Simulation summary

## Sc-Cu-Zn compound Sc6Cu5Zn [Cmmm], (010) surface plane, thickness t = 20.5 Å
WC results
remark: doubtful: it includes the strain energy of another functional's geometry
surface energy γ: 1.61 J/m^2

## CaB2C2 [I4/mcm], (001) surface, ending in half a plane of Ca over B2C2
r2SCAN results
surface energy γ: 1.39 J/m^2

## K-Ba-Bi compound KBaBi [P6_3/mmc], (10-11) surface plane
r2SCAN+rVV10 results
surface energy γ: 0.54 J/m^2

## A15 V3Sb [Pm-3n], (321) surface plane
PBEsol results
surface energy γ: 2.45 J/m^2

## holmium tungsten boride (HoWB4) [Pbam], (010) surface plane, B termination above B and Ho
r2SCAN results
surface energy γ: 2.83 J/m^2

## CaNiAs2O7 [P-1], (100) surface plane
r2SCAN+U results
surface energy γ: 0.37 J/m^2

## Bi4Te3S3 [Cm], (20-1) surface plane
r2SCAN+rVV10 results
surface energy γ: 0.43 J/m^2

## Ge4Te3Se [R3m], (21-31) surface plane
r2SCAN+rVV10 results
surface energy γ: 0.44 J/m^2

## half-Heusler HfIrSb, (100) surface plane
r2SCAN results
surface energy γ: 2.03 J/m^2

## Ba2TiO4 (dibarium titanate) [P2_1/c], (010) surface plane
r2SCAN results
surface energy γ: 0.67 J/m^2

## pyrite-type lithium superoxide, (001) surface plane, thickness t = 9.6 Å
PBEsol+D3(BJ) results
remark: doubtful: it includes the strain energy of another functional's geometry
surface energy γ: 0.12 J/m^2

## yttrium vanadium boride (YVB4) [Pbam], (211) surface plane, YVB4 termination above YVB4
r2SCAN results
surface energy γ: 2.46 J/m^2